Compound & Space group & Theory & Result \\
\hline
Al$_{4}$NP$_{3}$ & R3m & PET-OMAD-S (machine-learned potential) & unit cell volume (hexagonal axes) 426.3 Å³; number of formula units Z 3 \\
S$_{5}$SbTa & I4mm & SevenNet-l3i5 (machine-learned potential) & volume of the unit cell 528.5 Å³; number of atoms in the cell 14; volume per atom 37.75 Å³ \\